Formula & Symmetry & Theory & Momentum relaxation time τ$_{m}$ for holes [fs] & μ$_{p}$ along the axis of maximum hole mobility, from full matrix elements [cm²/Vs] & Magnitude of the thermoelectric power α for hole doping of 10¹⁸ cm⁻³ within that model [μV/K] & Hole density-of-states effective mass (HSE06 bands) [m_0] & n-type weighted mobility μ$_{n}$(m$_{d}$*/m$_{0}$)^(3/2) [cm²/Vs] & Hole weighted mobility μ$_{w}$ (mobility × DOS mass^(3/2)) [cm²/Vs] \\
\hline
MgTe & F-43m, No. 216 & PBEsol, with HSE06's band energies & 19 & 38 & 490 & 1.42 & 110 & 64 \\